First-principles data

| Crystal | Symmetry | measured | Method | Remark | Result |
|---|---|---|---|---|---|
| Rb₃Pt₄In₃ intermetallic | Cmmm, orthorhombic | - | r2SCAN meta-GGA | - | shear modulus 13 GPa; tensile modulus 37 GPa |
| ZrYO₂N | R3m, rhombohedral | - | r2SCAN meta-GGA | - | volumetric mass density 5.32 g/cc; energy above the lowest-energy combination of other phases 51 meV per atom; atomization energy per atom 7.17 eV per atom |
| BaMg₅Bi₄ intermetallic | P-3m1, trigonal | - | HSE06 hybrid DFT | - | computed minimum direct band gap 0.61 eV |
| NaCl-type CuCl | - | CuCl (F-43m): formation enthalpy = -137.2 kJ/mol | r2SCAN meta-GGA | - | formation enthalpy -0.4 eV per atom |
| Mn₂GeO₆ | Cmmm, orthorhombic | - | r²SCAN+U | - | volume 9 Å³ per atom |
| C15 Pt₂Y | - | - | GGA-PBEsol | - | electrical resistivity due to phonon scattering at 300 K along the least resistive direction 53.73 μΩ-cm; ratio of the resistivity along the least conductive direction to that along the most conductive 1.00; ρ(300 K) for 8 nm × 8 nm wire 71.0 μΩ-cm |
| ytterbium scandium arsenide (YbScAs₂) | R-3m, rhombohedral | - | r2SCAN meta-GGA | - | volumetric mass density 6.86 g/cc; energy above the lowest-energy combination of other phases -11 meV per atom; atomization energy per atom 4.46 eV per atom; DOS at the Fermi level 1.03 per eV per atom |
| chromium fluoride (Cr₃F₈) | P-1, triclinic | - | r²SCAN+U | - | volumetric mass density 3.57 g/cc; energy above the lowest-energy combination of other phases 20 meV per atom |
| O3-RhNaO₂ | R-3m, rhombohedral | - | GLLB-SC | doubtful | m_h* (harmonic average over directions) 6.497 m_e |
| yttrium scandium aluminum nitride (YScAlN₃) | P3m1, trigonal | - | LAK | - | formation enthalpy -1.6 eV per atom |
| sodium zinc chloride (Na₂ZnCl₄) | I-42m, tetragonal | - | r²SCAN+rVV10 | - | net magnetic moment μ 0.0 μB per atom |
| SrCaBe4Si4 | P4/mmm | - | r2SCAN meta-GGA | - | computed E_g 0.0 eV |